Simulation summary

With PET-MAD-S 1.6+D3(BJ) (machine-learned potential), we obtain for a 2D slab of lead tin oxide (PbSnO2) in P4/nmm (2 layers) a cleavage energy of 0.40 J/m^2.
Calculations on a 2D slab of ZrMoTeO8 in P3m1 (1 layer) with PBE+D3(BJ) yield a cleavage energy of 0.49 J/m^2.
With DFT-LDA, we obtain for a 2D slab of graphite (carbon) in P63/mmc (4 layers) (remark: doubtful) a cleavage energy of 0.18 J/m^2.
Calculations on a 2D slab of WMo2S3Se3 in Cm (1 layer) with MACE-MPA-0+D3(BJ) (machine-learned potential) yield a cleavage energy of 0.53 J/m^2.
Calculations on a sheet of MoSSe in P-3m1 (1 layer) with PET-MAD-S 1.6+D3(BJ) (machine-learned potential) yield a cleavage energy of 0.45 J/m^2.
With r2SCAN+D3(BJ), we obtain for a 2D slab of H2CdO2 in P-3m1 (4 layers) a cleavage energy of 0.61 J/m^2.
Calculations on a sheet of α-TiNI in Pmmn (1 layer) with PET-MAD-S 1.6+D3(BJ) (machine-learned potential) yield a cleavage energy of 0.36 J/m^2.
With PET-OMat-S+D3(BJ) (machine-learned potential), we obtain for a sheet of In2PBr in Pmn21 (2 layers) a cleavage energy of 0.22 J/m^2.
With PBE+D3(BJ), we obtain for a 2D slab of 2H-tantalum disulphide in P63/mmc (3 layers) a cleavage energy of 0.55 J/m^2.
Calculations on a 2D slab of tungstenite (tungsten(IV) sulfide) in P63/mmc (2 layers) with rev-vdW-DF2 yield a cleavage energy of 0.38 J/m^2.
Calculations on a sheet of MoReS4 in Pm (2 layers) with PBE+D3(BJ) yield a cleavage energy of 0.59 J/m^2.
With PBE+D3(BJ), we obtain for a sheet of TiS2 in P-3m1 (1 layer) a cleavage energy of 0.53 J/m^2.
Calculations on a 2D slab of manganese bismuth telluride (MnBi2Te4) in R-3m (2 layers) with PBE+D3(BJ) yield a cleavage energy of 0.45 J/m^2.
Calculations on a sheet of InGaSe2 in P-3m1 (3 layers) with MACE-MPA-0+D3(BJ) (machine-learned potential) yield a cleavage energy of 0.31 J/m^2.
Calculations on a 2D slab of WSeTe in P-3m1 (2 layers) with PET-OMat-S+D3(BJ) (machine-learned potential) yield a cleavage energy of 0.60 J/m^2.
Calculations on a 2D slab of O3I in P-1 (1 layer) with PBE+D3(BJ) yield a cleavage energy of 0.30 J/m^2.
With r2SCAN+rVV10, we obtain for a 2D slab of niobium tungsten sulfide (NbWS4) in C2/m (2 layers) a cleavage energy of 0.40 J/m^2.
Calculations on a 2D slab of Pt3SSe5 in P31m (2 layers) with PET-OMat-S+D3(BJ) (machine-learned potential) yield a cleavage energy of 0.72 J/m^2.
Calculations on a 2D slab of tantalum tin sulfide (TaSnS4) in P2/m (2 layers) with PBE+D3(BJ) yield a cleavage energy of 0.44 J/m^2.
With PBE+D3(BJ), we obtain for a 2D slab of HfSTe in P63mc (3 layers) a cleavage energy of 0.44 J/m^2.
Calculations on a 2D slab of BiSbSeTe2 in P21/m (2 layers) with PBE+D3(BJ) yield a cleavage energy of 0.43 J/m^2.
Calculations on a sheet of tetragonal BiOBr in P4/nmm (3 layers) with MACE-MPA-0+D3(BJ) (machine-learned potential) yield a cleavage energy of 0.33 J/m^2.
Calculations on a 2D slab of Sb3GaSe4Te2 in Cm (1 layer) with r2SCAN+D3(BJ) yield a cleavage energy of 0.32 J/m^2.
With PBE+D3, we obtain for a 2D slab of zinc tin bromide (ZnSnBr6) in R3 (1 layer) a cleavage energy of 0.21 J/m^2.